We ran r²SCAN on the erbium nickel phosphide ErNiP [P6_3/mmc] and found that its Er 5d electron count per atom (filled states) is 2.2, its Ni 3d electron count per atom (filled states) is 8.9, its occupied Ni 3d band center relative to the Fermi level is -2.13 eV, its P 3p electron count per atom (filled states) is 3.9 and its occupied P 3p band center relative to the Fermi level is -4.05 eV.
We ran r²SCAN on intermetallic Ca2LaZn [I4/mmm] and found that its ε″ (interband, 0.5 eV) is 75, its ε″ (interband, 0.75 eV) is 54, its ε″ (interband, 1 eV) is 33, its ε″ (interband, 1.25 eV) is 20, its ε″ (interband, 1.5 eV) is 20 and its ε″ (interband, 2 eV) is 11.
When a statistically disordered mixed crystal of Ti1.5Mn1.5AlC [Pm-3m] is calculated with r²SCAN, the ΔH_mix is 17.7 meV atom⁻¹, the interaction parameter Ω is 0.118 eV per shared site, the density is 4.72 g cm⁻³ and the departure of the cell volume from Vegard's law (positive if larger) is 1.4 %.
When KInSe [Cmcm] is calculated with r²SCAN+rVV10 shifted to the HSE06 gap, the direct absorption edge (α = 10 μm⁻¹) is 0.74 eV and the photovoltaic efficiency limit of a 0.5 μm film from direct optical transitions is 17.6 %.
We ran r²SCAN and r²SCAN+rVV10 on β-SeO2 [Pmc21] and found that its static relative permittivity is 10.
We ran r²SCAN on the zirconium titanium lead arsenide Zr2Ti2PbAs [I4mm] and found that its E_form is -0.7 eV per atom.
We ran PBEsol on Zn3SnTeSe3 [Pm] and found that its shear modulus (VRH average) is 11.14 GPa, its modulus of elasticity (Hill average) is 30.81 GPa, its νH is 0.382, its polycrystalline P-wave velocity is 3.265 km s⁻¹ and its shear sound speed (polycrystalline) is 1.425 km s⁻¹.
We ran r²SCAN with spin–orbit coupling on C5H5CuN3O5 [Pnma] and found that its orbital magnetic moment of copper with spins along the b axis is 0.021 μ_B and its μ_orb of Cu (spins ∥ c) is 0.047 μ_B.